Computed values

| crystal | symmetry | method | exciton radius in the hydrogenic Wannier-Mott model [angstrom] | Wannier-Mott exciton binding energy [eV] |
|---|---|---|---|---|
| HgInAlTe4 | I-4 | the Wannier-Mott model (on r2SCAN's masses and permittivity) | 48.5 | 0.017 |
| NaCdAs | Pnma | the Wannier-Mott model (on r2SCAN's masses and permittivity) | 274.4 | 0.002 |
| Sr2Mg3CdAs4 | P3m1 | the Wannier-Mott model (on r2SCAN's masses and permittivity) | 50.0 | 0.018 |